Computed values

DFT (r2SCAN) gives the (110) face of IrRhGe4 (I4_1/amd) (8.3 Å film) a vacuum work function of 4.7 eV.

rev-vdW-DF2 predicts that LaPdSiGe (Amm2) (remark: doubtful: it includes the strain energy of another functional's geometry) has a formation enthalpy of -0.8 eV per atom.